DFT results

Within r²SCAN, orthorhombic RhSn2(110) surface (#64) (Sn termination above Rh) is found to have an azimuthally averaged tensile surface stress of 0.9 N/m.
Within r2SCAN+U, monoclinic Cu2Mn2O7 (#15) is found to have an E_above_hull of 233 meV per atom and a density ρ of 4.29 g/cm^3.
tetragonal Ti2Ni2AlSb (#122) was studied in r²SCAN, where its calculated band gap equals 0.69 eV.
Within r2SCAN+rVV10, orthorhombic SrCaZnSbP (#36) is found to have an elastic constant C44 of 25.8 GPa, an elastic constant C55 of 30.2 GPa and an elastic constant C66 of 30.7 GPa.
Within r2SCAN with HSE06 band edges, a vacancy on the sulfur sublattice in tetragonal Cu2MgTiS4 (#121) is found to have a (2+/+) level relative to the valence band maximum of 0.37 eV, a (2+/+) level's depth below the conduction band minimum of 1.58 eV, a (+/0) level relative to the valence band maximum of 1.46 eV, a (+/0) level's depth below the conduction band minimum of 0.49 eV, a (0/-) level relative to the valence band maximum of 1.74 eV and a (0/-) level's depth below the conduction band minimum of 0.21 eV.
Hole carriers in monoclinic Sr2GeO4 (strontium orthogermanate) (#14) was studied in HSE06 with spin–orbit coupling (remark: The holes are so heavy that they may hop rather than move in bands, which the calculation assumes), where its thermoelectric power at 900 K and a carrier density of 1e+18 cm⁻³ equals 837 μV K⁻¹, its thermoelectric power at 900 K and a carrier density of 1e+19 cm⁻³ equals 639 μV K⁻¹, its thermoelectric power at 900 K and a carrier density of 1e+20 cm⁻³ equals 440 μV K⁻¹ and its thermoelectric power at 900 K and a carrier density of 1e+21 cm⁻³ equals 242 μV K⁻¹.
FeCrV4O12 (C2) was studied in r2SCAN+U, where its elastic constant C11 equals 119 GPa, its elastic constant C12 equals 63.9 GPa, its elastic constant C13 equals 40.3 GPa, its elastic constant C22 equals 129 GPa, its elastic constant C23 equals 43.3 GPa and its elastic constant C33 equals 115 GPa.
orthorhombic Dy4Zn5Ge6 (#36) was studied in r²SCAN, where its Bader volume averaged over Dy sites equals 17.2 Å3, its Bader volume averaged over Zn sites equals 15.7 Å3 and its Bader volume averaged over Ge sites equals 24.7 Å3.
monoclinic CuGa5Te8 (#5) was studied in r2SCAN+rVV10, where its Cu–Te nearest-neighbor distance equals 2.56 Å and its Ga–Te nearest-neighbor distance equals 2.59 Å.
monoclinic BaHf2O5 (#12) was studied in r²SCAN, where its shear modulus of elasticity equals 60.5 GPa, its tensile modulus equals 157 GPa, its Poisson's ratio equals 0.30, its density ρ equals 7.99 g/cm^3, its bulk modulus B equals 126 GPa and its elastic anisotropy (universal index) equals 0.63.
Within r²SCAN, cubic CuPt3Al8 (#221) is found to have a lowest zone-center optical phonon frequency (negative if imaginary) of 107.1 cm^-1.
Within r²SCAN, tetragonal Sr2AgSn (#123) is found to have a maximum ρλ over the transport axes of 73.5 ×10⁻¹⁶ Ω m².
Within r2SCAN+rVV10, P42/mnm MoO2(101) on Fm-3m BaF2(111) (remark: this method failed a lab check: work of separation) is found to have a work of separation per unit area of 0.981 J m⁻².
Within r2SCAN+U, trigonal TlNpMoO6 (#163) is found to have an E_above_hull of 153 meV per atom and a density ρ of 6.74 g/cm^3.
Within r2SCAN+rVV10, I-42d CdSnP2(110) on P-4m2 InGaAs2(112) [zincblende (110)], fit 2 (remark: not checked against measurements) is found to have an Ev(CdSnP2) - Ev(InGaAs2) of -0.36 eV and an Ec(CdSnP2) - Ec(InGaAs2) of 0.24 eV.
Within r2SCAN+rVV10, InSeS (P21/c) (at 300 K) is found to have a phonon thermal conductivity in the a direction inside one 100 nm grain of 1.7 W/(m K), an intragrain lattice thermal conductivity along b for a grain size of 100 nm of 1.0 W/(m K) and an intragranular κ_lat along the c axis (grain size 100 nm) of 1.6 W/(m K).
tetragonal CsNaHgSe2 (#119) was studied in PBEsol, where its incompressibility equals 22 GPa.
Au6CdPb (Pmm2) was studied in PET-OMat-S (machine-learned potential) (remark: doubtful: it relaxed to a cell whose proportions differ from the given one's by over 8%), where its formation energy equals -0.06 eV atom⁻¹.
Within r²SCAN, monoclinic ordered Sc2BiAs0.5P0.5 (#10) is found to have an elastic constant C11 of 130 GPa, an elastic constant C12 of 45.0 GPa, an elastic constant C13 of 58.3 GPa, an elastic constant C22 of 130 GPa, an elastic constant C23 of 59.1 GPa and an elastic constant C33 of 126 GPa.
Within r²SCAN, the gallium-nitrogen pair (Ga_{Sn}–N_{O}) in rutile stannic oxide (#136) (remark: Ga_Sn–N_O(+4) may not be converged; N_O(+4) may not be converged; the host may rearrange around N_O(+4)) is found to have an Eb (energy cost of separating the pair) for Ga_{Sn}^0 + N_{O}^4+ → (Ga_{Sn}-N_{O})^4+ of 4.02 eV.
tetragonal Ni2IrGe (#123) was studied in r²SCAN, where its occupation n_4p per Ge atom equals 2.9 and its band center ε_4p − EF of occupied Ge states equals -5.10 eV.
Within PBEsol, neutral antisite gallium on the magnesium sublattice (next to 8 Au) in monoclinic Mg5Au6Ga (#12) (relative to the pure elements, supercell of 24 atoms) is found to have an E_form of 0.96 eV.
Within r2SCAN+rVV10, I-42d CdSnAs2(110) on P-4m2 InGaAs2(100) [zincblende (110)] is found to have a work of separation per unit interface area of 1.42 J m⁻², a distance between the closest film and substrate atoms of 2.43 Å and a dipole-induced energy shift at the interface of -0.14 eV.
trigonal Nb4TaMo (#164) was studied in r²SCAN, where its density ρ equals 10.23 g/cm^3, its mean nearest-neighbour distance equals 2.803 Å, its cell parameter a equals 4.650 Å, its lattice constant c equals 5.622 Å and its avg. NN distance at the Ta site (8 neighbors) equals 2.836 Å.